Simulation summary

1. Ca7(CN2)3F8 (P2_1/m): r²SCANh cell volume per atom 14.0 Å3/atom